Simulation summary

- rutile-type rhodium dioxide: r²SCAN mean Rh spin moment together with the spin it induces in its surroundings 0.70 μB
- Sr2CuIrO6 (space group I4/m): r²SCAN mean Cu spin moment together with the spin it induces in its surroundings 0.85 μB, mean Ir spin moment together with the spin it induces in its surroundings 2.73 μB
- Hf3Fe2Zn3 (space group P-62m, No. 189): r²SCAN mean Fe spin moment together with the spin it induces in its surroundings 1.61 μB
- Rb2CoF4 (space group I4/mmm, No. 139): r²SCAN+U mean Co spin moment together with the spin it induces in its surroundings 3 μB
- Rb2CoSe2 (space group Ibam): r²SCAN mean Co spin moment together with the spin it induces in its surroundings 2.81 μB
- V3ICl7 (space group P3m1, No. 156): r²SCAN mean V spin moment together with the spin it induces in its surroundings 2.3 μB
- YFeIn (space group C2/m): r²SCAN mean Fe spin moment together with the spin it induces in its surroundings 2.04 μB
- AgPd(CO3)2 (space group P-1, No. 2): r²SCAN mean Pd spin moment together with the spin it induces in its surroundings 1 μB
- Ba2IrO6 (space group P63mc): r²SCAN mean Ir spin moment together with the spin it induces in its surroundings 0.98 μB
- HoCoGe (space group Pnma, No. 62): r²SCAN mean Co spin moment together with the spin it induces in its surroundings 1.07 μB